DFT results

HSE06 hybrid DFT predicts that orthorhombic Ag1 Ba1 F1 Se1 (space group Cmme, No. 67) has a cell volume of 386.1 Å³, a number of atoms in the cell of 16 and a volume per atom of 24.13 Å³.
r²SCAN+rVV10 predicts that CsKAgNbS4 (space group Fdd2) has a unit cell volume of 2709 Å³ and a number of formula units Z of 8.
DFT (PBE) gives A15 Nb3Ge (space group Pm-3n) a volume of the unit cell of 137.0 Å³ and a number of atoms in the cell of 8.
r2SCAN meta-GGA predicts that orthorhombic Ge1 N4 Y2 Zn1 (space group Fmm2, No. 42) has a cell volume of 472.2 Å³ and a number of atoms in the cell of 32.
OFR2 predicts that trigonal RhPtBi₂ intermetallic (space group P3̄m1, No. 164) has a volume of the unit cell (4 atoms) of 86.60 Å³.
DFT (PBEsol) predicts that tetragonal As1 B1 Ge2 (space group I4̄2d, No. 122) has a unit cell volume (16 atoms) of 285.0 Å³ and a volume per atom of 17.82 Å³.
PET-OMat-S (machine-learned potential) gives tetragonal scandium zirconium titanium phosphide ScZrTi₂P₂ (space group I4mm, No. 107) a unit cell volume (12 atoms) of 198.2 Å³.
r²SCAN+rVV10 predicts that monoclinic palladium selenide PdSe₂ (space group P2₁/c, No. 14) has a cell volume V (6 atoms) of 132.0 Å³.